crystal & symmetry & case & theory & result \\
\hline
BeCdSeTe & Pmm2 & +1.5% [001] uniaxial strain & PBEsol on HSE06 bands with spin–orbit coupling & electron mobility at 300 K (mean over directions) 481.8 cm²/(V s); electron mobility at 300 K (along the stress) 491.6 cm²/(V s); electron mobility at 300 K (across the stress, on average) 477.0 cm²/(V s); hole mobility at 300 K (mean over directions) 121.0 cm²/(V s); hole mobility at 300 K (along the stress) 83.17 cm²/(V s); hole mobility at 300 K (across the stress, on average) 139.9 cm²/(V s) \\
Ac3Se2Sn & C2/c & - & HSE06 with spin-orbit coupling & computed band gap 0.00 eV \\